Simulation summary

Compound & Functional & Remark & Static permittivity of the film along the normal \\
\hline
R-3c Ga2O3(01-12) on P63/mmc Ru(10-11) & r2SCAN+rVV10 & this method missed its lab check & 13.7 \\
Lu$_2$O$_3$(110)/Au(110) interface & r2SCAN+rVV10 & this method missed its lab check & 12.4 \\